ZnTa4C3 in P6_3/mmc, no. 194 | DFT (r2SCAN) | energy above the convex hull: 21 meV per atom | atomisation energy per atom: 7.62 eV per atom | density of states at the Fermi level: 0.08 per eV per atom | band-structure Sommerfeld coefficient γ_band: 1.44 mJ/(mol K²) | mass density: 13.53 g cm⁻³ | formation energy per atom including spin-orbit coupling: -0.602 eV per atom
Fe3TaHf2 in P4/mmm, no. 123 | DFT (r2SCAN) | energy above the convex hull: 87 meV per atom | atomisation energy per atom: 5.89 eV per atom | density of states at the Fermi level: 0.48 per eV per atom | band-structure Sommerfeld coefficient γ_band: 6.78 mJ/(mol K²) | mass density: 12.95 g cm⁻³ | formation energy per atom including spin-orbit coupling: -0.120 eV per atom
Ru19Nd5P12 in P-62m, no. 189 | DFT (r2SCAN) | energy above the convex hull: 0.0 meV per atom | density of states at the Fermi level: 0.45 per eV per atom | band-structure Sommerfeld coefficient γ_band: 37.8 mJ/(mol K²) | mass density: 9.16 g cm⁻³
SnGa4Mg5 in P4/mmm, no. 123 | DFT (r2SCAN) | energy above the convex hull: 84 meV per atom | atomisation energy per atom: 2.43 eV per atom | density of states at the Fermi level: 0.34 per eV per atom | band-structure Sommerfeld coefficient γ_band: 8.1 mJ/(mol K²) | mass density: 4.41 g cm⁻³ | formation energy per atom including spin-orbit coupling: -0.108 eV per atom
Ga4NiTi5 in P4/mmm, no. 123 | DFT (r2SCAN) | energy above the convex hull: 49 meV per atom | atomisation energy per atom: 4.43 eV per atom | density of states at the Fermi level: 0.68 per eV per atom | band-structure Sommerfeld coefficient γ_band: 15.9 mJ/(mol K²) | mass density: 6.38 g cm⁻³
Ga4Cu5Ba2 in Fmmm, no. 69 | DFT (r2SCAN) | energy above the convex hull: 96 meV per atom | atomisation energy per atom: 3.39 eV per atom | density of states at the Fermi level: 0.41 per eV per atom | band-structure Sommerfeld coefficient γ_band: 10.7 mJ/(mol K²) | mass density: 6.59 g cm⁻³
Ta3AgS6 in P6_3/mcm, no. 193 | DFT (r2SCAN) | energy above the convex hull: 8 meV per atom | atomisation energy per atom: 5.53 eV per atom | density of states at the Fermi level: 0.46 per eV per atom | band-structure Sommerfeld coefficient γ_band: 10.8 mJ/(mol K²) | mass density: 7.06 g cm⁻³ | formation energy per atom including spin-orbit coupling: -1.085 eV per atom
SnCu2RbF8 in P-1, no. 2 | r2SCAN+U | energy above the convex hull: 103 meV per atom | density of states at the Fermi level: 0.28 per eV per atom | band-structure Sommerfeld coefficient γ_band: 7.9 mJ/(mol K²) | mass density: 4.29 g cm⁻³ | formation energy per atom including spin-orbit coupling: -2.298 eV per atom
GaCuGe13Si17 in Pm, no. 6 | DFT (r2SCAN) | energy above the convex hull: 73 meV per atom | atomisation energy per atom: 4.20 eV per atom | density of states at the Fermi level: 0.10 per eV per atom | band-structure Sommerfeld coefficient γ_band: 8.0 mJ/(mol K²) | mass density: 3.83 g cm⁻³
Pt9NiV2 in P4/mmm, no. 123 | DFT (r2SCAN) | energy above the convex hull: 0.0 meV per atom | atomisation energy per atom: 5.82 eV per atom | density of states at the Fermi level: 0.92 per eV per atom | band-structure Sommerfeld coefficient γ_band: 25.9 mJ/(mol K²) | mass density: 18.16 g cm⁻³ | formation energy per atom including spin-orbit coupling: -0.383 eV per atom
Sn5Au3Ca2 in Cmc2_1, no. 36 | DFT (r2SCAN) | energy above the convex hull: 68 meV per atom | atomisation energy per atom: 3.52 eV per atom | density of states at the Fermi level: 0.35 per eV per atom | band-structure Sommerfeld coefficient γ_band: 8.2 mJ/(mol K²) | mass density: 8.66 g cm⁻³ | formation energy per atom including spin-orbit coupling: -0.453 eV per atom
CoMgLaGe2 in I-4m2, no. 119 | DFT (r2SCAN) | energy above the convex hull: 91 meV per atom | atomisation energy per atom: 4.13 eV per atom | density of states at the Fermi level: 0.36 per eV per atom | band-structure Sommerfeld coefficient γ_band: 4.25 mJ/(mol K²) | mass density: 6.16 g cm⁻³
Cu5Pt6Nb in Cmmm, no. 65 | DFT (r2SCAN) | energy above the convex hull: 5 meV per atom | atomisation energy per atom: 5.35 eV per atom | density of states at the Fermi level: 0.35 per eV per atom | band-structure Sommerfeld coefficient γ_band: 10.0 mJ/(mol K²) | mass density: 15.68 g cm⁻³ | formation energy per atom including spin-orbit coupling: -0.337 eV per atom
La3CuO in Pnma | DFT (r2SCAN) | energy above the convex hull: 12 meV per atom | atomisation energy per atom: 4.99 eV per atom | density of states at the Fermi level: 0.63 per eV per atom | band-structure Sommerfeld coefficient γ_band: 7.40 mJ/(mol K²) | mass density: 6.74 g cm⁻³
PtCu4Zn4 in I4/mmm | DFT (r2SCAN) | energy above the convex hull: 39 meV per atom | atomisation energy per atom: 3.21 eV per atom | density of states at the Fermi level: 0.31 per eV per atom | band-structure Sommerfeld coefficient γ_band: 6.66 mJ/(mol K²) | mass density: 10.23 g cm⁻³ | formation energy per atom including spin-orbit coupling: -0.187 eV per atom
InNi2Sr2 in C2/c, no. 15 | DFT (r2SCAN) | energy above the convex hull: 93 meV per atom | atomisation energy per atom: 3.22 eV per atom | density of states at the Fermi level: 0.52 per eV per atom | band-structure Sommerfeld coefficient γ_band: 6.20 mJ/(mol K²) | mass density: 5.72 g cm⁻³
Cr2Te3 in R-3, no. 148 | r2SCAN+rVV10 | energy above the convex hull: 0.0 meV per atom | atomisation energy per atom: 3.46 eV per atom | density of states at the Fermi level: 0.22 per eV per atom | band-structure Sommerfeld coefficient γ_band: 2.60 mJ/(mol K²) | mass density: 6.43 g cm⁻³ | formation energy per atom including spin-orbit coupling: -0.452 eV per atom; vs lab value: Cr2Te3 (P-31c): density = 7 g/cm³
PuRbTeCl2 in Cmcm, no. 63 | r2SCAN+rVV10 | energy above the convex hull: 59 meV per atom | atomisation energy per atom: 3.97 eV per atom | density of states at the Fermi level: 0.08 per eV per atom | band-structure Sommerfeld coefficient γ_band: 0.95 mJ/(mol K²) | mass density: 5.11 g cm⁻³ | formation energy per atom including spin-orbit coupling: -2.012 eV per atom
NiLa4Ge2 in P2_1/m, no. 11 | DFT (r2SCAN) | energy above the convex hull: 89 meV per atom | atomisation energy per atom: 4.66 eV per atom | density of states at the Fermi level: 0.47 per eV per atom | band-structure Sommerfeld coefficient γ_band: 7.77 mJ/(mol K²) | mass density: 6.40 g cm⁻³
Cu4HfSc2Ge4 in Immm, no. 71 | DFT (r2SCAN) | energy above the convex hull: 8 meV per atom | atomisation energy per atom: 4.69 eV per atom | density of states at the Fermi level: 0.25 per eV per atom | band-structure Sommerfeld coefficient γ_band: 6.5 mJ/(mol K²) | mass density: 7.88 g cm⁻³ | formation energy per atom including spin-orbit coupling: -0.550 eV per atom
Ni2LuSi2 in I4/mmm, no. 139 | DFT (r2SCAN) | energy above the convex hull: 0.0 meV per atom | atomisation energy per atom: 5.44 eV per atom | density of states at the Fermi level: 0.60 per eV per atom | band-structure Sommerfeld coefficient γ_band: 7.05 mJ/(mol K²) | mass density: 8.12 g cm⁻³
In2Rh2Ca in P4/mbm, no. 127 | DFT (r2SCAN) | energy above the convex hull: 63 meV per atom | atomisation energy per atom: 4.07 eV per atom | density of states at the Fermi level: 0.34 per eV per atom | band-structure Sommerfeld coefficient γ_band: 4.00 mJ/(mol K²) | mass density: 8.29 g cm⁻³
Rh4La3SrO12 in Pm, no. 6 | DFT (r2SCAN) | energy above the convex hull: 0.0 meV per atom | atomisation energy per atom: 5.73 eV per atom | density of states at the Fermi level: 0.35 per eV per atom | band-structure Sommerfeld coefficient γ_band: 16.6 mJ/(mol K²) | mass density: 7.40 g cm⁻³
BaAu6Al4 in P1 | DFT (r2SCAN) | energy above the convex hull: 77 meV per atom | atomisation energy per atom: 3.87 eV per atom | density of states at the Fermi level: 0.26 per eV per atom | band-structure Sommerfeld coefficient γ_band: 6.7 mJ/(mol K²) | mass density: 10.53 g cm⁻³ | formation energy per atom including spin-orbit coupling: -0.529 eV per atom
CoLa4Si in P-1, no. 2 | DFT (r2SCAN) | energy above the convex hull: 62 meV per atom | atomisation energy per atom: 4.46 eV per atom | density of states at the Fermi level: 0.78 per eV per atom | band-structure Sommerfeld coefficient γ_band: 11.10 mJ/(mol K²) | mass density: 6.06 g cm⁻³
Zr4GeC3 in P6_3/mmc, no. 194 | DFT (r2SCAN) | energy above the convex hull: 0.0 meV per atom | atomisation energy per atom: 7.16 eV per atom | density of states at the Fermi level: 0.24 per eV per atom | band-structure Sommerfeld coefficient γ_band: 4.40 mJ/(mol K²) | mass density: 6.62 g cm⁻³
Zn6PdTi in P4/mmm, no. 123 | DFT (r2SCAN) | energy above the convex hull: 9 meV per atom | atomisation energy per atom: 2.50 eV per atom | density of states at the Fermi level: 0.29 per eV per atom | band-structure Sommerfeld coefficient γ_band: 5.44 mJ/(mol K²) | mass density: 8.00 g cm⁻³
GaZn7Y2 in P-4m2, no. 115 | DFT (r2SCAN) | energy above the convex hull: 30 meV per atom | atomisation energy per atom: 2.54 eV per atom | density of states at the Fermi level: 0.45 per eV per atom | band-structure Sommerfeld coefficient γ_band: 10.7 mJ/(mol K²) | mass density: 6.61 g cm⁻³
NiBa2AsN in P4/mmm, no. 123 | DFT (r2SCAN) | energy above the convex hull: 73 meV per atom | atomisation energy per atom: 4.09 eV per atom | density of states at the Fermi level: 0.32 per eV per atom | band-structure Sommerfeld coefficient γ_band: 3.80 mJ/(mol K²) | mass density: 5.82 g cm⁻³
IrNi5 in P-62m, no. 189 | DFT (r2SCAN) | energy above the convex hull: 27 meV per atom | atomisation energy per atom: 5.04 eV per atom | density of states at the Fermi level: 1.16 per eV per atom | band-structure Sommerfeld coefficient γ_band: 16.44 mJ/(mol K²) | mass density: 11.93 g cm⁻³ | formation energy per atom including spin-orbit coupling: 0.017 eV per atom
Nb2GaTe4 in P2_1/c, no. 14 | r2SCAN+rVV10 | energy above the convex hull: 0.0 meV per atom | atomisation energy per atom: 4.36 eV per atom | density of states at the Fermi level: 0.41 per eV per atom | band-structure Sommerfeld coefficient γ_band: 6.72 mJ/(mol K²) | mass density: 6.87 g cm⁻³ | formation energy per atom including spin-orbit coupling: -0.551 eV per atom
NiZr4 in I4/mmm, no. 139 | DFT (r2SCAN) | energy above the convex hull: 64 meV per atom | atomisation energy per atom: 5.60 eV per atom | density of states at the Fermi level: 1.05 per eV per atom | band-structure Sommerfeld coefficient γ_band: 12.40 mJ/(mol K²) | mass density: 6.91 g cm⁻³